Calculations on a nanosheet of MoSn₃Se₈ with v2-sregTM (remark: not the ground state) yield a work function of 5.7 eV.

With BEEF-vdW, we obtain for SrMgCu₂ in R3̄m an in-plane ρ0 × λ (⊥ c) of 10.28 10⁻¹⁶ Ω m² and a ρ0 × λ (∥ c) of 20.21 10⁻¹⁶ Ω m².

With DFT (r2SCAN), we obtain for Ba₃MgTiWO₉ in P6₃mc (remark: signs depend on the cell's orientation) a Pockels coefficient r33 of 1.84 pm/V, a Pockels coefficient r13 of 0.26 pm/V and a Pockels coefficient r51 of -0.18 pm/V.

With DFT (r2SCAN), we obtain for CsNaBe2F6 in C2/c an abs(CQ) for Na of 2.91 MHz, a highest zero-field quadrupole resonance frequency of the Na nuclei of 1.61 MHz, a principal component of the electric field gradient at the beryllium site of -0.46 ×10²¹ V/m², an EFG asymmetry parameter η at the Be site of 0.32, an abs(CQ) for Be of 0.590 MHz and a highest zero-field quadrupole resonance frequency of the Be nuclei of 0.300 MHz.

Calculations on MgFe3Ni3P4 in P-6m2 (double counting: fixed, kelvin: 600) with PBEsol+DMFT at 600 K with a fixed double counting, paramagnetic yield an Eg (DMFT, paramagnetic) of 0.0 eV, a DFT+DMFT mass enhancement factor of 1.70, a Sommerfeld parameter γ per f.u. in dynamical mean-field theory (DMFT) of 30.2 mJ/(mol K²), a largest persistent on-site moment along one axis in the paramagnetic DMFT solution of 0.70 μ_B and a largest unscreened (instantaneous) local moment along one axis within DMFT of 1.82 μ_B.

Calculations on CaCrNiP₂ in I4̄m2 with DFT (r2SCAN) yield an avg. Bader charge (Ca) of 1.45 e, an avg. Bader charge (Cr) of 0.90 e, an avg. Bader charge (Ni) of -0.02 e and an avg. Bader charge (P) of -1.17 e.

With DFT (r2SCAN), we obtain for Ti₂FeCoSb₂ in P4̄m2 a principal component of the electric field gradient at the cobalt site of -0.95 ×10²¹ V/m², an EFG asymmetry parameter η at the Co site of 0.00, an abs(CQ) for Co of 9.67 MHz, a highest zero-field quadrupole resonance frequency of the Co nuclei of 2.07 MHz, a principal component of the electric field gradient at the antimony site of -2.69 ×10²¹ V/m² and an EFG asymmetry parameter η at the Sb site of 0.51.

With r2SCAN+U, we obtain for Rb3SrCe2O6 in C2/m a plasma frequency ωp of 0.23 eV, a root-mean-square Fermi velocity of 0.22 ×10⁵ m/s, a product of resistivity and mean free path of 207 ×10⁻¹⁶ Ω m², a smallest principal plasma frequency of 0.07 eV, a highest plasma frequency ωp in any direction of 0.29 eV and a ρλ product along the best axis of 141 ×10⁻¹⁶ Ω m².

With HSE06+BSE, we obtain for CsScS2 in P63/mmc a binding energy of the first direct exciton of 0.574 eV, an optical gap (lowest bright exciton) of 2.988 eV and a refractive index n at 589 nm with electron-hole interaction of 2.630.

With vdW-DF-cx, we obtain for C₃H₃IO₂ in Cmce (remark: doubtful) a hole effective mass (harmonic mean over directions) of 3.188 m_e.

With DFT (r2SCAN), we obtain for SrLa₃Ir in Imma a La 5d orbital occupancy per atom of 2.2, a mean energy of the filled lanthanum 5d states measured from the Fermi level of -1.57 eV, a La 4f orbital occupancy per atom of 0.1, a mean energy of the filled lanthanum 4f states measured from the Fermi level of -1.99 eV, an Ir 5d orbital occupancy per atom of 7.9 and a mean energy of the filled iridium 5d states measured from the Fermi level of -3.05 eV.

Calculations on MoPt₄ in R3̄m with RPA@r2SCAN yield a ΔEf of -0.1 eV/atom.

Calculations on Ba₃Mg₂In₇ in R3̄m with DFT (PBEsol) yield an incompressibility of 39 GPa.

Calculations on K₂Na₂CeO₄ in C2/m (at 600 K) with DFT (r2SCAN) yield a lattice component of thermal conductivity (κl) of 2.1 W m⁻¹ K⁻¹, a lattice thermal conductivity without isotope scattering of 2.1 W m⁻¹ K⁻¹, a lattice thermal conductivity κL for 100 nm grains of 1.8 W m⁻¹ K⁻¹, a lattice thermal diffusivity of 0.95 mm²/s, a CV/V of 2.25 MJ/(m³ K) and a heat-capacity-weighted anharmonic linewidth-to-frequency ratio in percent of 7.4.

With DFT (PBEsol), we obtain for Ge₂SiN₄ in Imma (-1.5% biaxial strain in the (001) plane) a lowest zone-center optical phonon frequency (negative if imaginary) of 170.4 1/cm, an average κL at room temperature of 62.71 W m⁻¹ K⁻¹ and a lattice thermal conductivity (κxx + κyy + κzz)/3 at room temperature with one isotope per element of 67.56 W m⁻¹ K⁻¹.

Calculations on Mg₂Zn₃HgO₆ in C2 with PBEsol+D3(BJ) (remark: doubtful: the cell and its end members may not have kept one structure) yield an alloy formation enthalpy from the C2/m parent compounds Mg₅HgO₆ and Zn₅HgO₆ of -3.385 meV/atom.